r²SCAN run on monoclinic SrCr2O5 [C2/m] (remark: another spin order may be lower) finished: net moment = 4.0 μB/formula unit
r²SCAN run on tetragonal SrTiCu [P4/nmm] finished: net moment = 0.00 μB/formula unit
r²SCAN run on rhombohedral ScHf2ZrTaC5 [R3m] finished: net moment = 0.00 μB/formula unit
r2SCAN+rVV10 run on monoclinic Fr4Sb2S5 [P2/c] finished: net moment = 0.00 μB/formula unit
r2SCAN+rVV10 run on CoScVS4 [Imma] finished: net moment = 1.00 μB/formula unit
r2SCAN+rVV10 run on rhombohedral Tl2BaSe2 [R-3m] finished: net moment = 0.00 μB/formula unit
r²SCAN run on orthorhombic SrMo2O6 [Pmma] (remark: the magnetic order is undecided) finished: net moment = 2.00 μB/formula unit
r²SCAN run on half-Heusler AuMnSn finished: net moment = 4.19 μB/formula unit
r²SCAN run on Nd2Co3Al9 [Cmcm] (remark: 4f moments left out) finished: net moment = 0.00 μB/formula unit
HSE06 run on monoclinic CaLaMgSbO6 [Pc] finished: net moment = 0.00 μB/formula unit
r²SCAN run on monoclinic PdAu2 [C2/m] finished: net moment = 0.00 μB/formula unit
r²SCAN run on Na2PdAs2 [Cmcm] finished: net moment = 0.00 μB/formula unit
r2SCAN+U run on Li2FeV(PO4)2(OH)2 [P-1] finished: net moment = 0.00 μB/formula unit
r²SCAN run on Sc3Ti13C8 [Pm-3m] (remark: the magnetic order is undecided) finished: net moment = 3.41 μB/formula unit
r²SCAN run on monoclinic AlWO4 [C2/m] finished: net moment = 0.00 μB/formula unit
HSE06 run on orthorhombic MgZnSnO4 [Imma] finished: net moment = 0.00 μB/formula unit
r2SCAN+U run on triclinic Na4Fe5Ge7O24 [P1] finished: net moment = 0.00 μB/formula unit
HSEsol run on PbLa7GaAl7O24 [P1] finished: net moment = 0.00 μB/formula unit
r2SCAN+U+rVV10 run on V3SBr4Cl3 [Cm] finished: net moment = 0.00 μB/formula unit
r2SCAN+rVV10 run on tetragonal CsHgCl3 [P4/mbm] finished: net moment = 0.00 μB/formula unit
r²SCAN run on Rb2RaF4 [Pbam] finished: net moment = 0.00 μB/formula unit
r2SCAN+U run on tetragonal Sr5LaFeO8 [I4mm] finished: net moment = 0.00 μB/formula unit
r2SCAN+rVV10 run on rhombohedral CsCu4Sn2 [R-3m] finished: net moment = 0.00 μB/formula unit
r2SCAN+rVV10 run on ZnBe4Te5 [P42/mmc] finished: net moment = 0.00 μB/formula unit
r²SCAN run on hexagonal HfGeC6 [P63mc] finished: net moment = 0.00 μB/formula unit
r²SCAN run on orthorhombic Ba5Sr2Ca [Pmc21] finished: net moment = 0.00 μB/formula unit
r²SCAN run on Ce3PdPt2InSn2 [Amm2] finished: net moment = 0.00 μB/formula unit
r²SCAN run on monoclinic Ta2NbSe4 [C2/m] finished: net moment = 0.00 μB/formula unit
r²SCAN run on CsBrF [P4/mmm] finished: net moment = 0.00 μB/formula unit
r²SCAN run on cubic RuP [P213] finished: net moment = 0.00 μB/formula unit
HISS run on monoclinic Mn5Fe7Co2Ge2 [Pm] (remark: another spin order may be lower) finished: net moment = 42.73 μB/formula unit
HSEsol run on hexagonal Cs2NaBi [P63/mmc] finished: net moment = 0.00 μB/formula unit